| Compound | Space group | Case | Functional | Result |
|---|---|---|---|---|
| Al3NO3 | R-3m | - | r²SCAN | lowest optical phonon at the zone centre (negative if imaginary) 231.1 cm⁻¹; mean lattice thermal conductivity at 300 K 42.30 W/(m K); lattice thermal conductivity across the c axis at 300 K 40.07 W/(m K); lattice thermal conductivity along the c axis at 300 K 46.78 W/(m K); mean lattice thermal conductivity at 300 K with a single isotope of each element 42.35 W/(m K) |
| HfAuAl | F-43m | - | r²SCAN | lowest optical phonon at the zone centre (negative if imaginary) 163.3 cm⁻¹; mean lattice thermal conductivity at 300 K 30.27 W/(m K); mean lattice thermal conductivity at 300 K with a single isotope of each element 30.52 W/(m K) |
| Ba2Ag2HfSe5 | C2/m | - | r²SCAN+rVV10 | electron mass (along b) 0.21 m_e; electron mass (at 9° from a) 0.86 m_e; electron mass (at 9° from the normal to the ab plane) 2.2 m_e |
| CsKTe | P4/nmm | - | derived from AMSET without the carriers' screening of phonons (r²SCAN's bands fitted to HSE06's, with spin-orbit coupling), and from the phonons' Boltzmann equation (r²SCAN+rVV10) | peak figure of merit with holes at 600 K for the lattice scaled from 300 K 0.128 |
| TiPtGa2 | P4/mmm | - | r²SCAN | mean Bader charge (Ti) 1.38 e; mean Bader charge (Pt) -1.44 e; mean Bader charge (Ga) 0.03 e |
| CsK2AsO4 | I-42m | at 5 GPa | GGA-PBEsol | static dielectric constant 8.7 |
| SrFePuO6 | P-31c | - | r²SCAN+U | magnetisation 0.53 T |
| BaGeMoO6 | P312 | - | r²SCAN | electron density of states mass 1.2 m_e; effective density of conduction states at 300 K 3.2e+19 per cm³; distance to the next conduction band 1.20 eV; hole mass 2.5 m_e; hole density of states mass 3.7 m_e; effective density of valence states at 300 K 1.8e+20 per cm³ |